tetragonal Pd-Ni-Al compound Pd2Ni2Al in I4/mmm / r²SCAN / unit cell volume (Z = 2) 128.8 Å³ / volume per atom 12.88 Å³
tetragonal calcium iridium platinum silicide (Ca2Ir3PtSi4) in P-4m2 / r²SCAN / unit cell volume (Z = 1) 168.2 Å³ / volume per atom 16.82 Å³
rhombohedral strontium scandium niobium oxide (Sr2ScNbO6) in R-3 / PBEsol / unit cell volume (hexagonal axes, 30 atoms) 387.6 Å³ / volume per atom 12.92 Å³
monoclinic MnGeF6 in P2_1/c / r2SCAN+U / unit cell volume (16 atoms) 210.2 Å³
cubic Ta-Re-Os compound Ta2ReOs in Fm-3m / PBEsol / unit cell volume 253.0 Å³ / number of atoms in the cell 16 / volume per atom 15.81 Å³
hexagonal barium zinc silicide (BaZnSi) in P6_3/mmc / optB86b-vdW / unit cell volume 158.3 Å³ / number of atoms in the cell 6
orthorhombic W-Ru-Co compound W2RuCo5 in Amm2 / LDA / unit cell volume 182.6 Å³ / number of atoms in the cell 16 / volume per atom 11.41 Å³
tetragonal Ti-Mo-Ru compound Ti4MoRu3 in P4/mmm / SevenNet-l3i5 (machine-learned potential) / unit cell volume (Z = 1) 119.6 Å³ / volume per atom 14.95 Å³
tetragonal cesium uranium oxide (Cs2UO4) in I4/mmm / PET-OMat-S+D3(BJ) (machine-learned potential) / unit cell volume 289.1 Å³ / number of formula units Z 2
orthorhombic La2SnSi3Sb2 in Fmmm / PBEsol / unit cell volume 737.4 Å³ / number of formula units Z 4 / volume per atom 23.05 Å³
hexagonal In4SnC2S in P-6m2 / TM / unit cell volume 144.2 Å³ / number of atoms in the cell 8 / volume per atom 18.03 Å³
cubic AuBC4N4 in P-43m / MS2 / unit cell volume (10 atoms) 183.1 Å³ / volume per atom 18.31 Å³
zinc-blende CdSe in F-43m / PBEsol / unit cell volume (Z = 4) 225.9 Å³
monoclinic K2SiO3 in P2_1/c / r²SCAN / unit cell volume (Z = 12) 1202 Å³ / volume per atom 16.69 Å³
hexagonal Pb5Se4Te in P-6m2 / PET-OMat-S (machine-learned potential) / unit cell volume 766.0 Å³ / number of formula units Z 2
monoclinic barium vanadium oxide (BaV2O6) in C2/m / PBEsol / unit cell volume (Z = 2) 321.6 Å³ / volume per atom 17.87 Å³
TmCoCl in P-3m1 / r2SCAN+rVV10 / unit cell volume 126.5 Å³ / number of formula units Z 2
orthorhombic Re-Ni compound Re3Ni in Pmmn / r2SCAN+rVV10 / unit cell volume 108.0 Å³ / number of atoms in the cell 8 / volume per atom 13.50 Å³
orthorhombic lithium tantalum vanadium sulfide (Li2TaVS4) in Amm2 / PBEsol (remark: doubtful: it relaxed to a cell whose proportions differ from the given one's by over 8%) / unit cell volume (16 atoms) 234.3 Å³
trigonal WTeSe in P-3m1 / r2SCAN+rVV10 / unit cell volume (6 atoms) 138.5 Å³
tetragonal Ti-Ru-Cu compound Ti4RuCu3 in P4mm / PBEsol / unit cell volume (Z = 1) 112.1 Å³
cubic Hf-Fe-Ir-Ga compound HfFeIrGa in F-43m / revTPSS / unit cell volume 228.5 Å³ / number of formula units Z 4
rutile TiO2 in P4_2/mnm / PBEsol / unit cell volume 62.39 Å³ / number of atoms in the cell 6
YSi2 in P6/mmm / PBEsol / unit cell volume 55.81 Å³ / number of atoms in the cell 3